Simulation summary

r2SCAN with HSE06 band edges run on orthorhombic IrS₂ (#62), P-on-S substitution, site 4c at 0.26 0.25 0.68, in the growth that favours it most finished: formation energy E_f of the defect with charge 0 for a Fermi level at the top of the valence band = 0.95 eV, formation energy E_f of the defect with charge -1 for a Fermi level at the top of the valence band = 1.00 eV
r2SCAN with HSE06 band edges run on orthorhombic ordered Cd₀.₅Zn₀.₅S (#33), S-on-Zn antisite defect, in the growth that favours it most finished: formation energy E_f of the defect with charge +2 for a Fermi level at the top of the valence band = 1.06 eV, formation energy E_f of the defect with charge +1 for a Fermi level at the top of the valence band = 1.40 eV, formation energy E_f of the defect with charge 0 for a Fermi level at the top of the valence band = 2.16 eV, formation energy E_f of the defect with charge -1 for a Fermi level at the top of the valence band = 4.07 eV, formation energy E_f of the defect with charge -2 for a Fermi level at the top of the valence band = 6.13 eV
r2SCAN with HSE06 band edges run on TaRuAs (F-43m), Ta vacancy, in the growth that favours it most finished: formation energy E_f of the defect with charge -3 for a Fermi level at the top of the valence band = 4.89 eV
r2SCAN with HSE06 band edges run on monoclinic ZnP₂S₆ (#15), interstitial H, in the growth that favours it most finished: formation energy E_f of the defect with charge +1 for a Fermi level at the top of the valence band = -0.30 eV, formation energy E_f of the defect with charge 0 for a Fermi level at the top of the valence band = 1.77 eV, formation energy E_f of the defect with charge -1 for a Fermi level at the top of the valence band = 2.43 eV
r2SCAN with HSE06 band edges run on orthorhombic Cu₂SiS₃ (#36), Al-on-Si substitution, in the growth that favours it most finished: formation energy E_f of the defect with charge 0 for a Fermi level at the top of the valence band = 1.09 eV, formation energy E_f of the defect with charge -1 for a Fermi level at the top of the valence band = 1.21 eV
r2SCAN with HSE06 band edges run on monoclinic ordered PbZr₀.₈Ti₀.₂O₃ (#8), vacancy on the Ti sublattice, in the growth that favours it most (remark: further charges may be stable) finished: formation energy E_f of the defect with charge +1 for a Fermi level at the top of the valence band = 3.40 eV, formation energy E_f of the defect with charge 0 for a Fermi level at the top of the valence band = 4.02 eV, formation energy E_f of the defect with charge -1 for a Fermi level at the top of the valence band = 5.18 eV, formation energy E_f of the defect with charge -2 for a Fermi level at the top of the valence band = 6.54 eV, formation energy E_f of the defect with charge -4 for a Fermi level at the top of the valence band = 8.03 eV
r2SCAN+rVV10 with HSE06 band edges run on tetragonal ordered CuIn₀.₅Al₀.₅Te₂ (#121), In-on-Cu antisite defect, in the growth that favours it most (remark: further charges may be stable) finished: formation energy E_f of the defect with charge +2 for a Fermi level at the top of the valence band = -0.08 eV
r2SCAN+rVV10 with HSE06 band edges run on NaPrTe2 (Fd-3m), Te vacancy, in the growth that favours it most (remark: further charges may be stable) finished: formation energy E_f of the defect with charge +2 for a Fermi level at the top of the valence band = -0.98 eV, formation energy E_f of the defect with charge +1 for a Fermi level at the top of the valence band = 0.14 eV
r2SCAN with HSE06 band edges run on rhombohedral SmOF, F-on-O antisite defect, in the growth that favours it most finished: formation energy E_f of the defect with charge +1 for a Fermi level at the top of the valence band = -4.51 eV
r2SCAN+rVV10 with HSE06 band edges run on zinc-blende CdTe (F-43m), N on Te's site, in the growth that favours it most finished: formation energy E_f of the defect with charge +1 for a Fermi level at the top of the valence band = 4.28 eV, formation energy E_f of the defect with charge 0 for a Fermi level at the top of the valence band = 3.53 eV, formation energy E_f of the defect with charge -1 for a Fermi level at the top of the valence band = 3.61 eV
r2SCAN with HSE06 band edges run on monoclinic KSi₂P₃ (#15), Al-on-Si substitution, site 8f at 0.25 0.19 0.75, in the growth that favours it most finished: formation energy E_f of the defect with charge 0 for a Fermi level at the top of the valence band = 1.15 eV, formation energy E_f of the defect with charge -1 for a Fermi level at the top of the valence band = 1.38 eV
r2SCAN with HSE06 band edges run on alpha-Si₃N₄, interstitial P, in the growth that favours it most (remark: further charges may be stable) finished: formation energy E_f of the defect with charge +3 for a Fermi level at the top of the valence band = 0.19 eV, formation energy E_f of the defect with charge +2 for a Fermi level at the top of the valence band = 0.85 eV, formation energy E_f of the defect with charge +1 for a Fermi level at the top of the valence band = 2.83 eV, formation energy E_f of the defect with charge 0 for a Fermi level at the top of the valence band = 5.36 eV, formation energy E_f of the defect with charge -1 for a Fermi level at the top of the valence band = 8.86 eV, formation energy E_f of the defect with charge -2 for a Fermi level at the top of the valence band = 13.79 eV
r2SCAN+rVV10 with HSE06 band edges run on cubic RbPaS₃ (#221), Zr-on-Pa substitution, in the growth that favours it most (remark: further charges may be stable) finished: formation energy E_f of the defect with charge +1 for a Fermi level at the top of the valence band = 0.84 eV, formation energy E_f of the defect with charge -1 for a Fermi level at the top of the valence band = 1.21 eV
r2SCAN with HSE06 band edges run on ScAlO₃ perovskite (#62), Eu-on-Sc substitution, in the growth that favours it most finished: formation energy E_f of the defect with charge -1 for a Fermi level at the top of the valence band = 5.01 eV
r2SCAN with HSE06 band edges run on triclinic Ru₃Al₂Si₃ (#2), Dy-on-Ru substitution, site 2i at 0.04 0.29 0.42, in the growth that favours it most finished: formation energy E_f of the defect with charge +1 for a Fermi level at the top of the valence band = 4.06 eV, formation energy E_f of the defect with charge 0 for a Fermi level at the top of the valence band = 4.29 eV, formation energy E_f of the defect with charge -1 for a Fermi level at the top of the valence band = 4.59 eV, formation energy E_f of the defect with charge -2 for a Fermi level at the top of the valence band = 5.24 eV, formation energy E_f of the defect with charge -3 for a Fermi level at the top of the valence band = 5.86 eV
r2SCAN with HSE06 band edges run on zircon-type HoAsO₄, vacancy on the As sublattice, in the growth that favours it most finished: formation energy E_f of the defect with charge -4 for a Fermi level at the top of the valence band = 22.83 eV, formation energy E_f of the defect with charge -5 for a Fermi level at the top of the valence band = 27.51 eV
r2SCAN+rVV10 with HSE06 band edges run on trigonal ordered Hg₀.₅Cd₀.₅Te (#156), In-on-Cd substitution, in the growth that favours it most finished: formation energy E_f of the defect with charge +1 for a Fermi level at the top of the valence band = -0.43 eV, formation energy E_f of the defect with charge 0 for a Fermi level at the top of the valence band = 0.18 eV
r2SCAN with HSE06 band edges run on rhombohedral Sr₇Zr(BO₃)₆ (#148), Cr-on-Zr substitution, in the growth that favours it most finished: formation energy E_f of the defect with charge +2 for a Fermi level at the top of the valence band = -0.33 eV, formation energy E_f of the defect with charge +1 for a Fermi level at the top of the valence band = -0.08 eV, formation energy E_f of the defect with charge 0 for a Fermi level at the top of the valence band = 0.82 eV, formation energy E_f of the defect with charge -1 for a Fermi level at the top of the valence band = 2.68 eV, formation energy E_f of the defect with charge -2 for a Fermi level at the top of the valence band = 7.83 eV
r2SCAN with HSE06 band edges run on double perovskite Sr₂InTaO₆, vacancy on the In sublattice, in the growth that favours it most finished: formation energy E_f of the defect with charge +1 for a Fermi level at the top of the valence band = 3.56 eV, formation energy E_f of the defect with charge 0 for a Fermi level at the top of the valence band = 5.09 eV, formation energy E_f of the defect with charge -2 for a Fermi level at the top of the valence band = 7.85 eV, formation energy E_f of the defect with charge -3 for a Fermi level at the top of the valence band = 9.31 eV
r2SCAN with HSE06 band edges run on B-Ta₂O₅, F-on-O substitution, site 8f at 0.11 0.45 0.97, in the growth that favours it most (remark: further charges may be stable) finished: formation energy E_f of the defect with charge +1 for a Fermi level at the top of the valence band = -3.67 eV, formation energy E_f of the defect with charge 0 for a Fermi level at the top of the valence band = 0.54 eV
r2SCAN with HSE06 band edges run on triclinic Y₃BiO₇ (#2), Zr-on-Y substitution, site 2i at 0.46 0.99 0.25, in equilibrium with the phases into which the crystal would decompose finished: formation energy E_f of the defect with charge +1 for a Fermi level at the top of the valence band = -1.56 eV
r2SCAN+rVV10 with HSE06 band edges run on tetragonal ordered Mg₀.₂₅Cd₀.₅Zn₀.₂₅Se (#82), Zn-on-Mg antisite defect, in the growth that favours it most finished: formation energy E_f of the defect with charge +2 for a Fermi level at the top of the valence band = 0.69 eV, formation energy E_f of the defect with charge 0 for a Fermi level at the top of the valence band = -0.01 eV
r2SCAN with HSE06 band edges run on tetragonal Mg₂B₂₄C (#118), vacancy on the C sublattice, in the growth that favours it most (remark: further charges may be stable) finished: formation energy E_f of the defect with charge +2 for a Fermi level at the top of the valence band = 1.35 eV, formation energy E_f of the defect with charge +1 for a Fermi level at the top of the valence band = 2.33 eV, formation energy E_f of the defect with charge 0 for a Fermi level at the top of the valence band = 3.23 eV, formation energy E_f of the defect with charge -1 for a Fermi level at the top of the valence band = 4.29 eV, formation energy E_f of the defect with charge -2 for a Fermi level at the top of the valence band = 6.77 eV, formation energy E_f of the defect with charge -3 for a Fermi level at the top of the valence band = 9.17 eV
r2SCAN with HSE06 band edges run on monoclinic CdPtGeO₅ (#15), F-on-O substitution, site 4e at 0 0.09 0.25, in equilibrium with the phases into which the crystal would decompose finished: formation energy E_f of the defect with charge +1 for a Fermi level at the top of the valence band = 0.40 eV, formation energy E_f of the defect with charge 0 for a Fermi level at the top of the valence band = 2.15 eV, formation energy E_f of the defect with charge -1 for a Fermi level at the top of the valence band = 3.98 eV